{"formula": "NbAu3Te4", "sg": "P-43m", "xc": "r2SCAN+rVV10 and r2SCAN", "strongest infrared line [cm-1]": 225, "strongest infrared line's intensity [km/mol]": 48.6, "total infrared intensity [km/mol]": 129, "highest polar longitudinal frequency [cm-1]": 226}
{"formula": "ZrCuTlS3", "sg": "Cmcm", "xc": "r2SCAN meta-GGA", "strongest infrared line [cm-1]": 146, "strongest infrared line's intensity [km/mol]": 1485, "total infrared intensity [km/mol]": 3890, "highest polar longitudinal frequency [cm-1]": 331}
{"formula": "VO2", "sg": "C2/c", "xc": "r2SCAN+U and HSE06", "strongest infrared line [cm-1]": 565, "strongest infrared line's intensity [km/mol]": 561, "total infrared intensity [km/mol]": 4589, "highest polar longitudinal frequency [cm-1]": 875}
{"formula": "ilmenite-type TiNiO3", "xc": "PBEsol+U", "strongest infrared line [cm-1]": 535, "strongest infrared line's intensity [km/mol]": 1937, "total infrared intensity [km/mol]": 5939, "highest polar longitudinal frequency [cm-1]": 760}
{"formula": "ZrVP2O8", "sg": "C2/m", "xc": "r2SCAN+U and HSE06", "strongest infrared line [cm-1]": 886, "strongest infrared line's intensity [km/mol]": 2959, "total infrared intensity [km/mol]": 11430, "highest polar longitudinal frequency [cm-1]": 1250}
{"formula": "Ca2Ba2Sb2O", "sg": "I4/mmm", "xc": "r2SCAN+rVV10 and r2SCAN", "strongest infrared line [cm-1]": 260, "strongest infrared line's intensity [km/mol]": 1355, "total infrared intensity [km/mol]": 3330, "highest polar longitudinal frequency [cm-1]": 333}
{"formula": "AgGaSe2O8", "sg": "C2/m", "xc": "r2SCAN meta-GGA", "strongest infrared line [cm-1]": 778, "strongest infrared line's intensity [km/mol]": 1658, "total infrared intensity [km/mol]": 5998, "highest polar longitudinal frequency [cm-1]": 966}
{"formula": "CrSe2O6", "sg": "P21/c", "xc": "r2SCAN+U and HSE06", "strongest infrared line [cm-1]": 627, "strongest infrared line's intensity [km/mol]": 1799, "total infrared intensity [km/mol]": 11274, "highest polar longitudinal frequency [cm-1]": 833}